Computed values

Nb$_3$Mo$_3$NiAl [Pmm2] | r2SCAN | unit cell volume: 125.8 Å³ | number of atoms in the cell: 8 | volume per atom: 15.73 Å³
skutterudite RhSb$_3$ | BEEF-vdW | unit cell volume: 843.5 Å³ | number of atoms in the cell: 32 | volume per atom: 26.36 Å³
La$_5$BiSe$_4$ [I4/m] | r2SCAN | unit cell volume: 602.4 Å³ | number of atoms in the cell: 20
Rb$_3$MgBr$_5$ [I4/mcm] | r2SCAN+rVV10 | unit cell volume: 1242 Å³ | number of atoms in the cell: 36